With r2SCAN+U and HSE06, we obtain for huntite-type yttrium chromium borate an electronic dielectric constant of 3.69, an ionic dielectric constant of 6.33, a refractive index of 1.92, a birefringence of 0.087, a reflectivity below the band gap of 0.099 and an electronic polarizability of 21.9 Å³ per formula unit.
With r2SCAN shifted to the HSE06 gap + spin-orbit coupling, we obtain for Hg<sub>3</sub>MgTe<sub>4</sub> (space group I-42m) a n<sub>∞</sub> of 3.26, an electronic dielectric constant of 10.6, a n(589 nm) of 3.69, a birefringence in the long-wavelength limit of 0.029, a birefringence (λ = 589 nm) of 0.012 and a direct absorption onset at α = 1 μm⁻¹ of 0.55 eV.